{"formula": "Ti2Ni3In2", "sg": "R-3m", "xc": "r2SCAN", "remark": "metallic, and in good metals electrons carry most of the heat", "B/G ratio": 2.27, "compressional wave velocity [km s⁻¹]": 5.08, "shear-wave speed c_s [km s⁻¹]": 2.68, "Debye-averaged speed of sound [km s⁻¹]": 2.99, "T_D [K]": 356, "minimum lattice contribution to the thermal conductivity [W/(m K)]": 0.93}
{"formula": "NiAs-type titanium(II) selenide", "xc": "r2SCAN", "remark": "metallic, and in good metals electrons carry most of the heat", "B/G ratio": 1.15, "compressional wave velocity [km s⁻¹]": 5.45, "shear-wave speed c_s [km s⁻¹]": 3.46, "Debye-averaged speed of sound [km s⁻¹]": 3.80, "T_D [K]": 431, "minimum lattice contribution to the thermal conductivity [W/(m K)]": 1.0}
{"formula": "ScAu4Al3", "sg": "R-3m", "xc": "r2SCAN", "remark": "metallic, and in good metals electrons carry most of the heat", "B/G ratio": 5.76, "compressional wave velocity [km s⁻¹]": 3.62, "shear-wave speed c_s [km s⁻¹]": 1.36, "Debye-averaged speed of sound [km s⁻¹]": 1.54, "T_D [K]": 179, "minimum lattice contribution to the thermal conductivity [W/(m K)]": 0.53}
{"formula": "Bi(TeO3)I", "sg": "P21/c", "xc": "r2SCAN+rVV10", "B/G ratio": 1.81, "compressional wave velocity [km s⁻¹]": 2.72, "shear-wave speed c_s [km s⁻¹]": 1.54, "Debye-averaged speed of sound [km s⁻¹]": 1.71, "T_D [K]": 185, "minimum lattice contribution to the thermal conductivity [W/(m K)]": 0.43}